Computed values

DFT-PBEsol run on orthorhombic BaCu4Se3 (#63) finished: unit cell volume = 614.9 Å³, number of formula units Z = 4, volume per atom = 19.22 Å³
r2SCAN+rVV10 run on orthorhombic Zr2Ga3 (#43) finished: unit cell volume = 711.2 Å³, number of formula units Z = 8, volume per atom = 17.78 Å³
DFT-r2SCAN run on Cu6Zn2Sn (C2/m) finished: unit cell volume = 237.8 Å³, number of atoms in the cell = 18, volume per atom = 13.21 Å³
MEAM (force field) run on tetragonal MnFe2CoNi2 (#99) finished: unit cell volume = 69.03 Å³, number of formula units Z = 1
MACE-MPA-0 (machine-learned potential) run on Sn3Si2GeO12 (P1) finished: unit cell volume = 290.5 Å³, number of atoms in the cell = 18, volume per atom = 16.14 Å³
DFT-PBEsol run on orthorhombic ScNiZn (#63) finished: unit cell volume = 179.4 Å³, number of atoms in the cell = 12
SCAN run on tetragonal BaZrN2 (#129) finished: unit cell volume (Z = 2) = 145.7 Å³
DFT-PBEsol run on tetragonal SnSi2Ge3 (#119) finished: unit cell volume (Z = 2) = 281.3 Å³
DFT-r2SCAN run on linnaeite (cobalt(II,III) sulfide) finished: unit cell volume (56 atoms) = 842.8 Å³
DFT-HSE06 run on cubic calcium boride (#221) finished: unit cell volume (Z = 1) = 70.71 Å³
TM run on cubic PtSi2 (#225) finished: unit cell volume = 189.0 Å³, number of formula units Z = 4
DFT-PBEsol run on tetragonal CaFe2AsP (#123) finished: unit cell volume = 148.1 Å³, number of atoms in the cell = 10